When SrPtAgGa2 in P4/nmm is calculated with r2SCAN meta-GGA, the DOS at E_F with SOC is 0.49 per eV per atom.
When Sc6TeSe3S2 in C2/m is calculated with r2SCAN meta-GGA, the DOS at E_F with SOC is 0.58 per eV per atom.
When CsCrPuO6 in Imma, no. 74 is calculated with r2SCAN meta-GGA, the DOS at E_F with SOC is 0.15 per eV per atom.
We ran r2SCAN meta-GGA on LaOsSi3 in I4mm, no. 107 and found that its DOS at E_F with SOC is 0.39 per eV per atom and its SOC-corrected cohesive energy is 5.78 eV/atom.